Calculated properties

* Ga3Li3SiTe4S4 [P-4, #81]: r²SCAN unit cell volume (15 atoms) 381.9 Å³, volume per atom 25.46 Å³
* InCuSeS [I2_12_12_1, #24]: r²SCAN unit cell volume 364.8 Å³, number of atoms in the cell 16, volume per atom 22.80 Å³
* Hf2SnSiO8 [P2/m]: GGA-PBEsol unit cell volume 134.5 Å³, number of atoms in the cell 12
* Nb2MoRu3Si3 [Amm2]: GGA-PBEsol unit cell volume 256.6 Å³, number of atoms in the cell 18
* AlGaN2 [R-3m, #166]: LDA unit cell volume (hexagonal axes) 103.8 Å³, number of formula units Z 3
* ZnNaKS2 [C2/c, #15]: GGA-PBEsol unit cell volume 484.2 Å³, number of formula units Z 4
* WMo3S3Se5 [P3m1]: PET-MAD-S 1.6+D3(BJ) (machine-learned potential) unit cell volume 234.6 Å³, number of atoms in the cell 12
* CdCuO2 [I4/mcm, #140]: r2SCAN+U unit cell volume 190.2 Å³, number of atoms in the cell 16